First-principles data

AgIn$_{3}$As$_{2}$S$_{2}$ in No. 115; r2SCAN+rVV10; vibrational free energy (50 K): 28 meV/atom; vibrational free energy (100 K): 22 meV/atom; vibrational free energy (200 K): -2 meV/atom; vibrational free energy (298 K): -37 meV/atom; vibrational free energy (600 K): -186 meV/atom; vibrational free energy (1000 K): -443 meV/atom
CaSn(BO$_{3}$)$_{2}$ in No. 148; r2SCAN; vibrational free energy (50 K): 99 meV/atom; vibrational free energy (100 K): 98 meV/atom; vibrational free energy (200 K): 91 meV/atom; vibrational free energy (298 K): 79 meV/atom; vibrational free energy (600 K): 12 meV/atom; vibrational free energy (1000 K): -129 meV/atom
Sr$_{2}$SiSe$_{4}$ in No. 40; r2SCAN+rVV10; vibrational free energy (50 K): 29 meV/atom; vibrational free energy (100 K): 23 meV/atom; vibrational free energy (200 K): -1 meV/atom; vibrational free energy (298 K): -35 meV/atom; vibrational free energy (600 K): -184 meV/atom; vibrational free energy (1000 K): -440 meV/atom
La$_{3}$Si$_{2}$O$_{8}$F in No. 15; r2SCAN; vibrational free energy (50 K): 72 meV/atom; vibrational free energy (100 K): 71 meV/atom; vibrational free energy (200 K): 60 meV/atom; vibrational free energy (298 K): 43 meV/atom; vibrational free energy (600 K): -46 meV/atom; vibrational free energy (1000 K): -217 meV/atom
NdSF in No. 129; r2SCAN; vibrational free energy (50 K): 39 meV/atom; vibrational free energy (100 K): 37 meV/atom; vibrational free energy (200 K): 22 meV/atom; vibrational free energy (298 K): -2 meV/atom; vibrational free energy (600 K): -118 meV/atom; vibrational free energy (1000 K): -331 meV/atom
langasite-type La$_{3}$Ga$_{5}$ZrO$_{14}$; r2SCAN; vibrational free energy (50 K): 63 meV/atom; vibrational free energy (100 K): 61 meV/atom; vibrational free energy (200 K): 51 meV/atom; vibrational free energy (298 K): 32 meV/atom; vibrational free energy (600 K): -61 meV/atom; vibrational free energy (1000 K): -240 meV/atom
orthorhombic Y2W3O12 in Pbcn; r2SCAN; vibrational free energy (50 K): 67 meV/atom; vibrational free energy (100 K): 64 meV/atom; vibrational free energy (200 K): 49 meV/atom; vibrational free energy (298 K): 27 meV/atom; vibrational free energy (600 K): -77 meV/atom; vibrational free energy (1000 K): -269 meV/atom
Nb$_{6}$Co$_{7}$ mu phase; r2SCAN; vibrational free energy (50 K): 34 meV/atom; vibrational free energy (100 K): 31 meV/atom; vibrational free energy (200 K): 15 meV/atom; vibrational free energy (298 K): -11 meV/atom; vibrational free energy (600 K): -136 meV/atom; vibrational free energy (1000 K): -360 meV/atom
HfTaO$_{3}$N in No. 4; r2SCAN; vibrational free energy (50 K): 73 meV/atom; vibrational free energy (100 K): 72 meV/atom; vibrational free energy (200 K): 64 meV/atom; vibrational free energy (298 K): 49 meV/atom; vibrational free energy (600 K): -31 meV/atom; vibrational free energy (1000 K): -191 meV/atom
MnFeTi$_{2}$O$_{6}$ in No. 1; r2SCAN+U; vibrational free energy (50 K): 67 meV/atom; vibrational free energy (100 K): 66 meV/atom; vibrational free energy (200 K): 58 meV/atom; vibrational free energy (298 K): 44 meV/atom; vibrational free energy (600 K): -38 meV/atom; vibrational free energy (1000 K): -201 meV/atom
inverse weberite ZnFeF$_{5}$·2H$_{2}$O; r2SCAN+U; vibrational free energy (50 K): 134 meV/atom; vibrational free energy (100 K): 132 meV/atom; vibrational free energy (200 K): 123 meV/atom; vibrational free energy (298 K): 106 meV/atom; vibrational free energy (600 K): 24 meV/atom; vibrational free energy (1000 K): -133 meV/atom
BaGa$_{2}$O$_{3}$S in No. 44; r2SCAN; vibrational free energy (50 K): 55 meV/atom; vibrational free energy (100 K): 52 meV/atom; vibrational free energy (200 K): 38 meV/atom; vibrational free energy (298 K): 16 meV/atom; vibrational free energy (600 K): -91 meV/atom; vibrational free energy (1000 K): -289 meV/atom
orthorhombic cesium lead bromide in No. 62; r2SCAN+rVV10; vibrational free energy (50 K): 11 meV/atom; vibrational free energy (100 K): 0.0 meV/atom; vibrational free energy (200 K): -38 meV/atom; vibrational free energy (298 K): -88 meV/atom; vibrational free energy (600 K): -286 meV/atom; vibrational free energy (1000 K): -609 meV/atom
CeN (cerium nitride) in No. 225; r2SCAN; vibrational free energy (50 K): 39 meV/atom; vibrational free energy (100 K): 37 meV/atom; vibrational free energy (200 K): 23 meV/atom; vibrational free energy (298 K): -2 meV/atom; vibrational free energy (600 K): -118 meV/atom; vibrational free energy (1000 K): -330 meV/atom
Ba$_{4}$Co$_{6}$F$_{19}$ in No. 5; r2SCAN+U; vibrational free energy (50 K): 42 meV/atom; vibrational free energy (100 K): 40 meV/atom; vibrational free energy (200 K): 25 meV/atom; vibrational free energy (298 K): 1 meV/atom; vibrational free energy (600 K): -113 meV/atom; vibrational free energy (1000 K): -322 meV/atom
YPt$_{2}$Sn in No. 194; r2SCAN; vibrational free energy (50 K): 21 meV/atom; vibrational free energy (100 K): 15 meV/atom; vibrational free energy (200 K): -11 meV/atom; vibrational free energy (298 K): -49 meV/atom; vibrational free energy (600 K): -209 meV/atom; vibrational free energy (1000 K): -482 meV/atom
Cs$_{2}$UO$_{2}$Br$_{4}$ (cesium uranyl bromide) in No. 14; r2SCAN+rVV10; vibrational free energy (50 K): 27 meV/atom; vibrational free energy (100 K): 18 meV/atom; vibrational free energy (200 K): -13 meV/atom; vibrational free energy (298 K): -56 meV/atom; vibrational free energy (600 K): -227 meV/atom; vibrational free energy (1000 K): -514 meV/atom
alpha-manganese arsenide; r2SCAN; vibrational free energy (50 K): 30 meV/atom; vibrational free energy (100 K): 26 meV/atom; vibrational free energy (200 K): 8 meV/atom; vibrational free energy (298 K): -22 meV/atom; vibrational free energy (600 K): -156 meV/atom; vibrational free energy (1000 K): -393 meV/atom
V$_{5}$Al$_{2}$C$_{3}$ in No. 166; r2SCAN; vibrational free energy (50 K): 73 meV/atom; vibrational free energy (100 K): 73 meV/atom; vibrational free energy (200 K): 67 meV/atom; vibrational free energy (298 K): 54 meV/atom; vibrational free energy (600 K): -19 meV/atom; vibrational free energy (1000 K): -172 meV/atom
Cu$_{2}$Sc$_{2}$O$_{5}$ in No. 33; r2SCAN; vibrational free energy (50 K): 64 meV/atom; vibrational free energy (100 K): 62 meV/atom; vibrational free energy (200 K): 54 meV/atom; vibrational free energy (298 K): 39 meV/atom; vibrational free energy (600 K): -46 meV/atom; vibrational free energy (1000 K): -214 meV/atom
Bi$_{6}$MnTe$_{10}$ in No. 166; r2SCAN+rVV10; vibrational free energy (50 K): 14 meV/atom; vibrational free energy (100 K): 5 meV/atom; vibrational free energy (200 K): -29 meV/atom; vibrational free energy (298 K): -75 meV/atom; vibrational free energy (600 K): -261 meV/atom; vibrational free energy (1000 K): -567 meV/atom
quaternary Heusler MnFeCoSi; r2SCAN; vibrational free energy (50 K): 49 meV/atom; vibrational free energy (100 K): 48 meV/atom; vibrational free energy (200 K): 39 meV/atom; vibrational free energy (298 K): 20 meV/atom; vibrational free energy (600 K): -76 meV/atom; vibrational free energy (1000 K): -261 meV/atom
ScTi$_{2}$O$_{5}$ in No. 9; r2SCAN+U; vibrational free energy (50 K): 70 meV/atom; vibrational free energy (100 K): 69 meV/atom; vibrational free energy (200 K): 63 meV/atom; vibrational free energy (298 K): 50 meV/atom; vibrational free energy (600 K): -26 meV/atom; vibrational free energy (1000 K): -183 meV/atom
K₂IrCl₅·H₂O in Pnma; r2SCAN; vibrational free energy (50 K): 84 meV/atom; vibrational free energy (100 K): 80 meV/atom; vibrational free energy (200 K): 62 meV/atom; vibrational free energy (298 K): 34 meV/atom; vibrational free energy (600 K): -86 meV/atom; vibrational free energy (1000 K): -298 meV/atom